Simulation summary

Calculations on Sc10C3Sb4 (space group I4/mmm, #139) with r2SCAN meta-GGA yield a bulk modulus of 95 GPa.
With r2SCAN meta-GGA, we obtain for Ta3Fe3AlSi5 (space group Immm, #71) a bulk modulus of 199 GPa.